compound & symmetry & functional & remark & result \\
\hline
Co₂CuGe₂ (cobalt copper germanide) & Pmma, no. 51 & r2SCAN & - & magnetic moment per formula unit 0.89 μB \\
AlSbO₃ & R3̄, no. 148 & r2SCAN & - & net magnetic moment 0.00 μB per formula unit \\
Li₄BaTe₃ (lithium barium telluride) & P4/mmm, no. 123 & r2SCAN+rVV10 & - & net moment per formula unit 0.00 μB \\
Rb₃LiS₂ (rubidium lithium sulfide) & Ibam, no. 72 & r2SCAN & - & magnetic moment 0.00 μB per formula unit \\
intermetallic Fe₅Ni & P4/mmm, no. 123 & r2SCAN & - & net magnetic moment 14.51 μB per formula unit \\
MgHg₂TeO₆ & C2/m, no. 12 & r2SCAN & - & magnetic moment 0.00 μB per formula unit \\
intermetallic RuCo₄Ga₃ & P4/mmm, no. 123 & r2SCAN & another spin order may be lower & magnetic moment 3.53 μB per formula unit \\
VO & Pmmn & r2SCAN+U+rVV10 & - & net moment per formula unit 0.00 μB \\
Sr₂GaTaO₆ (strontium gallium tantalum oxide) & P4/mbm, no. 127 & HSE06 & - & net magnetic moment 0.00 μB per formula unit \\
Mg₃NiO₄ (magnesium nickel oxide) & I4/mmm, no. 139 & r2SCAN+U & - & magnetic moment 0.00 μB/formula unit \\
CaAgCu₄O₈ (calcium silver copper oxide) & I4̄, no. 82 & r2SCAN & the magnetic order is undecided & total spin moment per formula unit 1.00 μB \\
W₃TeS₅ & Pnma, no. 62 & r2SCAN & - & total spin moment 0.00 μB/formula unit \\
Li₄Pu₃SbS₈ & R3̄m, no. 166 & r2SCAN & - & magnetic moment per formula unit 15.00 μB \\
Tb₃FeB₇ (terbium iron boride) & Cmcm, no. 63 & r2SCAN & 4f moments left out & net magnetic moment 0.58 μB/formula unit \\
intermetallic Ti₅InBi₂ & I4/mcm, no. 140 & r2SCAN & - & net magnetic moment 0.00 μB per formula unit \\
Mn₅SbAs₄ & Immm, no. 71 & PBEsol & another spin order may be lower & total magnetization per formula unit 17.50 Bohr magnetons \\
ZrGeTe4 & Cmc21 & r2SCAN+D4 & - & magnetic moment 0.00 μB/formula unit \\
LuTaC₂ (lutetium tantalum carbide) & R3̄m, no. 166 & r2SCAN & - & total magnetic moment 0.00 μB per formula unit \\
intermetallic Zr₃Ta₂Sn₃ & P6₃/mcm, no. 193 & r2SCAN & - & magnetic moment 0.00 μB per formula unit \\
Co₂MnSiO₆ & P2/c, no. 13 & r2SCAN+U & - & total magnetic moment per formula unit 5.0 μB \\
Co3Fe & Pm-3m & PBEsol & - & net magnetic moment 7.13 μB/formula unit \\
Tc5ZnGa3Si6 & Cc & r2SCAN & - & total spin moment 0.00 μB/formula unit \\
Fr2LiGdCl6 & Fm-3m & r2SCAN+rVV10 & - & total spin moment 7.0 μB/formula unit \\
MoGeSi & P3₂12, no. 153 & r2SCAN & - & total magnetic moment 0.00 μB/formula unit \\